## monoclinic B2Al2NP3 (C2, #5)
r2SCAN results
computed band-gap energy: 0.58 eV

## orthorhombic NiCu5Sn2 (Amm2, #38)
vdW-DF-cx results
computed band-gap energy: 0.00 eV

## tetragonal ScTiNi2 (P4/mmm, #123), (110) slab, 6.4 Å slab
r2SCAN results
computed band-gap energy: 0.00 eV

## tetragonal CaPbTe2 (P4/mmm, #123)
QSGW results
computed band-gap energy: 1.60 eV